Calculated properties

Crystal; Functional; Work of separation [J/m2]; Closest atomic contact across the interface [Å]; Work function difference (film minus the substrate) [eV]
orthorhombic NiSi(001) on top of fcc Cu(100), coincidence cell 2; r2SCAN+rVV10; 3.17; 2.23; -0.137